First-principles data

Within PBEsol, the (11-20) surface of PdNiF6 (space group R-3) (9.8 Å film) is found to have a conduction band minimum below the vacuum level of 7.88 eV.
The (111) face of SnPdSrSb (space group Cmcm, #63) was studied in r2SCAN+rVV10 (remark: perhaps lowered by a distortion), where its E_surf equals 0.77 J/m2.
Rb4HCl2Br (space group P2/m) (+1% uniaxial strain along [100], other dimensions held) was studied in r2SCAN, where its min. optical phonon freq. at Γ (imag. as negative) equals 36.60 cm^-1.
Within r2SCAN with spin–orbit coupling, electrons in CsNaS (space group P4/nmm) is found to have an absolute Seebeck coefficient S(T = 600 K) at doping level N = 1e+18 cm⁻³ of -573 uV/K, an absolute Seebeck coefficient S(T = 600 K) at doping level N = 1e+19 cm⁻³ of -376 uV/K, an absolute Seebeck coefficient S(T = 600 K) at doping level N = 1e+20 cm⁻³ of -189 uV/K and an absolute Seebeck coefficient S(T = 600 K) at doping level N = 1e+21 cm⁻³ of -49 uV/K.
BiCdRbBr₆ (space group P312, #149) (at the lattice parameters of CsCdBiBr₆) was studied in HSE06, where its stiffness matrix element C33 equals 7.23 GPa, its stiffness matrix element C44 equals 2.33 GPa, its isotropic Poisson ratio (VRH) equals 0.301, its aggregate compressional wave velocity V_P equals 1.801 km/s, its polycrystalline shear wave velocity equals 0.961 km/s and its Debye temperature from elastic constants equals 91.63 K.
Within r2SCAN, In₁₂PtLa₄ (space group Im3̄m, #229) is found to have an ε″ (interband, 0.5 eV) of 98, an ε″ (interband, 0.75 eV) of 62, an ε″ (interband, 1 eV) of 55, an ε″ (interband, 1.25 eV) of 35, an ε″ (interband, 1.5 eV) of 35 and an ε″ (interband, 2 eV) of 24.
The (100) surface of K2CuCl4·2H2O (space group P42/mnm) (ending in 2 Cl over 2 H, from the bulk band edges) was studied in r2SCAN, where its valence band maximum below the vacuum level equals 7.77 eV.
Ni2Rh (space group Cmcm) was studied in r2SCAN, where its D(E_F) equals 0.84 per eV per atom.